First-principles data

DFT-r2SCAN gives Pd5Zn2As (#55) a worst-axis resistivity scaling figure of merit ρ0 × λ of 29.5 ×10⁻¹⁶ Ω m².
r2SCAN+rVV10 predicts that Tb7RhBr12 (R-3) has a K/μ of 1.47, a compressional wave velocity of 2.45 km s⁻¹, a shear sound velocity of 1.47 km s⁻¹, a Debye sound velocity vD of 1.62 km s⁻¹, a Debye temperature θD of 154 K and a κL,min of 0.30 W/mK.
r2SCAN + spin-orbit coupling predicts that kaolinite Al2Si2O5(OH)4 has a magnitude of the valence-band spin splitting of 1 meV and a conduction-band spin splitting of 0.00 meV.
DFT-r2SCAN predicts that ThMn12 (I-4m2) has a net spin moment of 0.00 μB/atom.
r2SCAN+rVV10 predicts that CsKTiSeS2 (#12) has a calculated band-gap energy of 1.51 eV.
DFT (LDA) gives Cs2NaZnF6 (Fm-3m) (remark: doubtful: the average over energy may be far from the value at the Fermi level itself, and can even change the other way) a density of states N(E) averaged over approximately EF ± 0.2 eV of 1.029 states/eV per atom.
DFT-r2SCAN predicts that CaTiTeO6 (#163) (calculated at 600 K) has a κL ∥ a (within one 100 nm grain) of 3.5 W/mK, a κL along b in a single 100 nm grain of 3.5 W/mK and a lattice thermal conductivity along the c axis within a single 100 nm grain of 1.8 W/mK.
r2SCAN+rVV10 gives PbFCl-type LaSF(001) with a tetragonal AlInAs2(001) [zincblende (100)] overlayer an ideal work of separation of 0.93 J/m², a shortest interatomic distance across the interface of 2.80 angstrom and an interfacial dipole energy of -0.04 eV.